Q: What does r²SCAN give for Y3Hf2N4 (C2/m)?
A: The magnetic moment is 0.00 μB/formula unit.

Q: What does r2SCAN+rVV10 give for CaSnS2 (P4/nmm)?
A: The M_tot per f.u. is 0.00 μ_B.

Q: What does r2SCAN+rVV10 give for HfBeGe (P63/mmc)?
A: The net moment per formula unit is 0.00 μB.

Task: estimate the r²SCAN result for calcium ferrite-type NaV2O4.
Answer: net moment 3.00 μB/formula unit

Task: estimate the r2SCAN+U result for Bi4Fe3O12 (I-43d).
Answer: total spin moment 0.00 μB per formula unit

Q: What does r²SCAN give for CsK2OsO4 (I-4m2) (remark: other calculations of this phase find no net moment)?
A: The magnetic moment is 1.00 μB per formula unit.

Q: What does r2SCAN+rVV10 give for fluorite-type barium dibromide (Fm-3m)?
A: The M_tot per f.u. is 0.00 μ_B.

Task: estimate the r2SCAN+U result for Tl2Cr3O12 (P2_1/c).
Answer: total spin moment per formula unit 0.00 μB

Task: estimate the r²SCAN result for La3Mg2Zn (P4/mmm).
Answer: total magnetic moment 0.00 μB per formula unit

Q: What does r²SCAN give for Cr2SbO6 (P-31c)?
A: The total spin moment is 5.00 μB per formula unit.

Q: What does r²SCAN give for Sc2NiSb2 (Pn-3m)?
A: The M_tot per f.u. is 0.00 μ_B.

Task: estimate the r²SCAN result for MgGaCl3 (R3c).
Answer: magnetic moment 0.00 μB per formula unit

Q: What does r²SCAN give for Tl2SnGeTe4 (I-42m)?
A: The total magnetic moment is 0.00 μB per formula unit.

Task: estimate the r²SCAN result for NiAl3Ge3 (P-3m1).
Answer: magnetic moment 0.00 μB per formula unit

Task: estimate the r2SCAN+rVV10 result for VMo2TaO8 (P3m1) (remark: another spin order may be lower).
Answer: magnetic moment 1.72 μB/formula unit

Q: What does r²SCAN give for Ba2CuRuO6 (P4/mmm)?
A: The total spin moment per formula unit is 0.00 μB.